When the (001) facet of Pd$_4$Ti$_2$HfSb$_4$ (I-42m) (terminated by a half-occupied layer of Pd, with Sb beneath, from the bulk band edges) is calculated with HSE06, the surface ionization energy is 4.5 eV.
When the (11-20) facet of MgK$_4$Br$_6$ (R-3c) is calculated with r2SCAN+rVV10, the surface ionization energy is 6.0 eV.
When the (100) facet of SnCdCu$_2$Se$_2$S$_2$ (Fmm2) (Cu$_2$Se$_2$-terminated, with CdSnS$_2$ beneath, from the bulk band edges) is calculated with r2SCAN, the surface ionization energy is 5.6 eV.
When the (001) surface of Be2SnGeP4 (I-4) (ending in half a plane of BeSn over 2 P, from the bulk band edges) is calculated with HSE06, the surface ionization energy is 4.8 eV.
We ran HSE06 on the (0001) facet of ilmenite-type MnZnO$_3$ (Zn-terminated, with 3 O beneath, from the bulk band edges) and found that its surface ionization energy is 7.2 eV.
We ran r2SCAN+rVV10 on a sheet of Ge2O3 (R-3) (1 layer) and found that its surface ionization energy is 6.3 eV.
When the (111) surface of half-Heusler TiRhSb (F-43m) (ending in Ti over Rh, from the bulk band edges) is calculated with r2SCAN, the surface ionization energy is 3.9 eV.
Experiment gives SnS (Pnma) a surface ionisation energy of 4.71 eV (single crystal, 300 K, XPS). We ran HSE06 on the (010) facet of TlI-type tin monosulfide (Sn-terminated, with S beneath, from the bulk band edges) and found that its surface ionization energy is 4.3 eV.
When the (11-20) surface of InAl4BiSb4 (R3m) is calculated with r2SCAN+rVV10, the surface ionization energy is 4.9 eV.
When the (310) facet of BaC$_4$O$_4$ (barium squarate) (I4/mcm) (terminated by O (out of CO$_2$), with a half-occupied layer of Ba, CO (out of CO$_2$) and C beneath, from the bulk band edges) is calculated with r2SCAN, the surface ionization energy is 5.2 eV.
When the (0001) facet of Sn$_2$Se$_3$ (tin sesquiselenide) (R-3c) (6.5 Å thin film) is calculated with vdW-DF-cx, the surface ionization energy is 4.9 eV.
We ran r2SCAN on the (021) facet of LaC$_6$N$_9$ (lanthanum dicyanamide) (Cmcm) (N-terminated, with 2 C, 2 N, N and 2 C beneath, from the bulk band edges) and found that its surface ionization energy is 7.4 eV.
We ran HSE06 on the (001) facet of Ru$_2$Ge$_3$ (P-4c2) (terminated by 2 Ge, with Ru beneath, from the bulk band edges) and found that its surface ionization energy is 4.2 eV.
When the (001) facet of Ga$_2$Ag$_2$Te$_3$S (C2) (Ag-terminated, with Te beneath, from the bulk band edges) is calculated with r2SCAN+rVV10, the surface ionization energy is 5.1 eV.
We ran r2SCAN on the (10-1) surface of KHTeOF4 (P21) (ending in half a plane of F over half a plane of F and Te, from the bulk band edges) and found that its surface ionization energy is 7.8 eV.
We ran HSE06 on the (010) surface of Ga2AlNAs2 (Cm) (7.5 Å film) and found that its surface ionization energy is 5.6 eV.
When the (001) surface of C24H22Na2O12P4 (P-1) (ending in Na over O, from the bulk band edges) is calculated with r2SCAN+rVV10, the surface ionization energy is 5.1 eV.
When the (001) facet of CrAsTe (P2$_1$3) (12.5 Å thin film) is calculated with PBEsol, the surface ionization energy is 4.8 eV.
When the (001) facet of Mn$_3$Sr$_4$O$_{10}$ (Cmce) (terminated by a half-occupied layer of O, with SrMnO$_2$ beneath, from the bulk band edges) is calculated with r2SCAN+U, the surface ionization energy is 6.4 eV.
We ran r2SCAN on the (112) face of DyPS4 (I41/acd, no. 142) (outermost layer S, subsurface a half layer of S and S, from the bulk band edges) (remark: 4f levels left out) and found that its surface ionization energy is 6.8 eV.
In the lab, Bi2Te3 (R-3m) shows a surface ionisation energy of 5.3 eV (photoemission threshold). We ran HSE06 on the (0001) surface of rhombohedral Bi2Te3 (R-3m) (ending in Te over Bi, from the bulk band edges) and found that its surface ionization energy is 5.3 eV.
When the (120) facet of GaNH$_3$F$_3$ (Aem2) (terminated by a half-occupied layer of H$_4$F$_2$, with N beneath, from the bulk band edges) is calculated with r2SCAN+rVV10, the surface ionization energy is 9.3 eV.
We ran MVS on the (110) facet of InZnNiTi (F-43m) (8.7 Å thin film) and found that its surface ionization energy is 4.7 eV.
We ran PBEsol+D3(BJ) on the (110) facet of Bi$_2$SnMg (I-42d) (14.2 Å thin film) and found that its surface ionization energy is 4.3 eV.